First-principles data

With PBE+D3, we obtain for GdAg$_{2}$ in #139 (remark: in its own antiferromagnetic order) a total spin moment of 0.00 μB per formula unit.

With r2SCAN meta-GGA, we obtain for La$_{3}$ZrN$_{4}$ in #217 a total spin moment of 0.00 μB per formula unit.

Calculations on Li2Fe5S8 in P1 with r2SCAN meta-GGA yield a total spin moment of 4.00 μB per formula unit.

With r2SCAN meta-GGA, we obtain for SrPbAl4O8 in No. 31 a total spin moment of 0.00 μB per formula unit.

Calculations on Ba$_{6}$Pt$_{3}$Au in #11 with r2SCAN meta-GGA yield a total spin moment of 0.00 μB per formula unit.

Calculations on TiSn$_{4}$O$_{6}$ in #114 with r2SCAN meta-GGA yield a total spin moment of 0.00 μB per formula unit.

With r2SCAN+rVV10, we obtain for Ho$_{2}$CrO$_{2}$S$_{4}$ in #14 (remark: 4f moments left out) a total spin moment of 2.00 μB per formula unit.

Calculations on L12 YbPd$_{3}$ with r2SCAN meta-GGA (remark: the magnetic order is undecided) yield a total spin moment of 0.00 μB per formula unit.

With r2SCAN meta-GGA, we obtain for NaLa2PS2 in P63/mmc a total spin moment of 0.00 μB per formula unit.

With r2SCAN meta-GGA, we obtain for Mg$_{2}$RuSi$_{2}$ in #12 a total spin moment of 0.00 μB per formula unit.

Calculations on hexagonal perovskite Ba$_{5}$Nb$_{4}$O$_{15}$ with r2SCAN meta-GGA yield a total spin moment of 0.00 μB per formula unit.

With BEEF-vdW, we obtain for Li$_{2}$NiPbO$_{4}$ in #10 (remark: another spin order may be lower) a total spin moment of 2.0 μB per formula unit.

Calculations on B2 LuIr with OFR2 yield a total spin moment of 0.00 μB per formula unit.

Calculations on CoZnOTe in #156 with DFT (PBEsol) (remark: another spin order may be lower) yield a total spin moment of 2.41 μB per formula unit.

Calculations on tellurium pentoxide (Te$_{2}$O$_{5}$) in #14 with HSE06 hybrid DFT yield a total spin moment of 0.00 μB per formula unit.

Calculations on LiSrBiMoO6 in P21 with r2SCAN meta-GGA yield a total spin moment of 0.00 μB per formula unit.

With r2SCAN meta-GGA, we obtain for Lu$_{4}$Nb$_{3}$VO$_{16}$ in #5 a total spin moment of 0.00 μB per formula unit.

Calculations on lanthanum manganese oxide (LaMnO$_{3}$) in #221 with r2SCAN meta-GGA yield a total spin moment of 4.0 μB per formula unit.

Calculations on HfVZr$_{2}$S$_{8}$ in #12 with DFT (PBE) (remark: another spin order may be lower) yield a total spin moment of 0.99 μB per formula unit.

Calculations on Cr6PdGa4 in P4/mmm with r2SCAN meta-GGA (remark: the magnetic order is undecided) yield a total spin moment of 0.33 μB per formula unit.

With PBE+D3, we obtain for fluorite europium difluoride a total spin moment of 7.00 μB per formula unit.

With r2SCAN+rVV10, we obtain for Nb$_{3}$S$_{4}$ in #148 a total spin moment of 0.00 μB per formula unit.

With MS2, we obtain for CuSiO$_{3}$·H$_{2}$O in #148 (remark: in its own antiferromagnetic order) a total spin moment of 0.00 μB per formula unit.

Calculations on CsTlOF$_{2}$ in #123 with r2SCAN meta-GGA yield a total spin moment of 0.00 μB per formula unit.